orthorhombic MgMoO4 in Cmcm, holes / r²SCAN + SOC / Seebeck coefficient α for a doping density of 1e+18/cm³ at 900 K 739 μV/K / Seebeck coefficient α for a doping density of 1e+19/cm³ at 900 K 540 μV/K / Seebeck coefficient α for a doping density of 1e+20/cm³ at 900 K 345 μV/K / Seebeck coefficient α for a doping density of 1e+21/cm³ at 900 K 167 μV/K